Simulation summary

According to RPBE, MoSi2-type Al₂Os has a unit cell volume of 85.86 Å³ and a number of atoms in the cell of 6.
At the DFT-HSE06 level, tetragonal GaInZn (space group #129) shows a unit cell volume (Z = 2) of 121.3 Å³.